Computed values

- SrFeIrO5 in P-1: r²SCAN+U ΔE to next VB (same spin) 0.00 eV
- cubic perovskite cesium magnesium fluoride: DFT-HSE06 ion-clamped dielectric constant 2.33, index of refraction (n) 1.53, optical anisotropy Δn 0.000, reflectance in the transparent region below the gap 0.043, electronic dipole polarizability 5.41 Å³ per formula unit
- Li2Pt (11-20) surface in P6/mmm, outermost layer a half-occupied layer of Li2Pt, subsurface Li2Pt: DFT-r2SCAN outward displacement of the outermost Li atoms relative to the slab centre -0.11 Å, outward displacement of the outermost Pt atoms relative to the slab centre -0.30 Å
- Fe5Pt2PdNi2 in P4/mmm: DFT-PBEsol formation energy per atom -0.1 eV atom⁻¹
- orthorhombic calcium fluoride, F_i: r²SCAN with HSE06 band edges emission FWHM at 300 K for electron capture in charge state 0 1.09 eV
- layered LiRhO2: DFT-r2SCAN calculated minimum direct energy gap 1.87 eV
- Ni2IrSn in P4/mmm, 119Sn Mössbauer spectrum: DFT-r2SCAN δ(Sn) relative to CaSnO3 or SnO2 1.29 mm/s, nuclear quadrupole splitting of Sn -0.59 mm/s, V_zz(Sn) 7.18 ×10²¹ V/m², EFG asymmetry parameter η at the Sn site 0.00
- Li5MoO5 in C2/m: DFT-HSE06 largest magnitude of the magnetisation integrated over one Mo-centred atomic sphere 0.48 μ_B
- Mg2CdHgTe4 in P3m1, +1% biaxial strain parallel to (0001): DFT-PBEsol lowest zone-center optical phonon frequency (negative if imaginary) 21.24 cm⁻¹
- Li4Ca2MgSi2N6 in C2/m, Cu_Mg: r²SCAN with HSE06 band edges ZPL for capture of a valence-band hole (initial charge state -1) 2.49 eV, Franck–Condon relaxation energy on hole trapping by the -1 charge state 1.01 eV, avg. phonon energy (h⁺ capture at q = -1) 50 meV, lower-bound estimate of the Huang–Rhys parameter S for hole trapping in charge state -1 20.2, classical hole capture barrier from the configuration coordinate diagram (initial charge -1) 0.54 eV, PL peak position for radiative hole capture by the -1 charge state 1.48 eV
- ScSb3Se4Te2 in Pm: rVV10 Hill shear modulus 19.58 GPa, Young's modulus E in the Hill approximation 49.67 GPa, ν (Hill average) 0.268, reciprocal of the direction-averaged inverse hole effective mass 0.191 m₀
- LiNb7O12 in P21/c: DFT-r2SCAN nearest-neighbour Li–O distance 1.85 Å, nearest-neighbour Nb–O distance 1.92 Å
- Ni2RhS4 in P-1: DFT-HSE06 calculated VBM–CBM gap 0.0 eV
- Pd31Si12 in P321: DFT-r2SCAN average atomic basin volume of palladium from Bader analysis 15.6 Å^3, average atomic basin volume of silicon from Bader analysis 10.7 Å^3
- LaHS in P63/mmc: DFT-r2SCAN mean net atomic charge of La from Bader analysis 1.89 e, mean net atomic charge of H from Bader analysis -0.60 e, mean net atomic charge of S from Bader analysis -1.29 e
- LaCo12B6 in R-3m: DFT-r2SCAN (remark: metallic, and in good metals electrons carry most of the heat) ratio of bulk to shear moduli (K/G) 1.73, longitudinal sound velocity v_L 6.82 km/s, S-wave velocity V_S 3.90 km/s, Debye-averaged speed of sound 4.33 km/s, Debye temp. 599 K, minimum lattice thermal conductivity κ_min 1.8 W/m-K
- Ti5Ge3C in P63/mcm: DFT-r2SCAN λ 0.47, relative contribution of the three lowest phonon branches to λ 25 %, SC transition temperature (Tc) 1.1 K, anisotropic T_c 1.2 K, Tc (McMillan) 1.3 K, Allen–Dynes T_c 1.3 K
- WMn3B4 in Pm: DFT-r2SCAN shear modulus of elasticity 188 GPa, Young modulus 453 GPa, Poisson's ratio (μ) 0.20, crystal density 8.98 g/cm3, bulk modulus −V(∂P/∂V) 254 GPa, Ranganathan–Ostoja-Starzewski anisotropy index 0.14
- InNpO4(OH)2 in P-1: DFT-r2SCAN ΔE to next CB 0.52 eV, effective mass of a hole (m*_h) 2.4 m₀, hole density-of-states effective mass 2.7 m₀, effective density of states in the valence band at 300 K 1.1e+20 per cm³, energy separation between the two highest valence bands 0.46 eV
- CdAlAsSe in Pmm2: r²SCAN+rVV10 shear modulus of elasticity 25 GPa, Young modulus 67 GPa
- AgNiS4 in P2/c: DFT-r2SCAN CIE L* 62, a* 4, CIELAB b* (+ yellow, − blue) 2, C* value in CIELAB color space 5
- K5OsO6 in C2/m: r²SCAN shifted to the HSE06 gap calculated blueshift of the absorption onset from the bandgap 0.03 eV, direct absorption onset at α = 10 μm⁻¹ 1.49 eV, α_direct at λ = 589 nm 0.00 per μm, maximum theoretical PV efficiency for a 0.5-micrometer-thick absorber (direct absorption only) 16.9 %
- SrSc2O4 in C2/m: r²SCAN+D3(BJ) mean Sc-site bond distance (CN = 4) 2.083 Å
- Ti2Pd2In in P4/mbm: DFT-r2SCAN spectral extent of optical hyperbolicity 0.00 eV, average interband contribution to Im(ε) in the 800–2500 nm range 38
- BiY3Se6 in Pm: DFT (LDA) mean atomic volume 27 A^3/atom
- Nb2C in Pnnm: DFT-r2SCAN ħω_p (intraband, unscreened) 3.85 eV, minimum Drude plasma frequency over polarization directions 3.74 eV, position of the lowest plasmon resonance 21.82 eV, solar absorptance at zero transmittance 45 %, visible light transmittance of a 10 nm film 21 %, spectral extent of optical hyperbolicity 0.00 eV
- La5Si3P in P63/mcm: DFT-r2SCAN interband imaginary permittivity ε″ at 3 eV 13, interband imaginary permittivity ε″ at 5 eV 9.9
- LiCaCoH6 in F-43m, -2% biaxial strain parallel to (110): DFT (LDA) mean atomic volume 8 A^3/atom
- VMoSe4 in P-6m2: r²SCAN+rVV10 effective density of states in the valence band at 300 K 3.5e+19 per cm³, ΔE to next VB (same spin) 0.27 eV, absolute energy difference between the majority- and minority-spin VBMs 0.01 eV
- ZnGa2O4 (110) [Fd-3m]/Ge (110) [Fd-3m], lattice match 2: r²SCAN+rVV10 work of separation W_sep 1.41 J m-2, closest atomic contact across the interface 1.86 Å, interface dipole -0.618 eV
- LaCu5Al7 in Imm2: DFT-r2SCAN formation energy per atom -0.4 eV atom⁻¹
- PrPt2 (100) [Fd-3m]/BaMoO4 (001) [I41/a]: r²SCAN+rVV10 (remark: this method failed a lab check: work of separation) work of separation W_sep 1.33 J m-2